## ZnInCrSe4 (zinc indium chromium selenide) [No. 74]
DFT (r2SCAN) results
constant-volume specific heat capacity at 298 K: 0.302 J/(g K)

## HfTi2S6 (hafnium titanium sulfide) [No. 162]
r2SCAN+rVV10 results
constant-volume specific heat capacity at 298 K: 0.430 J/(g K)

## Er2Si2O7 (erbium disilicate) [No. 14]
DFT (r2SCAN) results
constant-volume specific heat capacity at 298 K: 0.373 J/(g K)

## Ag2MgSiSe4 [I-42m]
r2SCAN+rVV10 results
constant-volume specific heat capacity at 298 K: 0.317 J/(g K)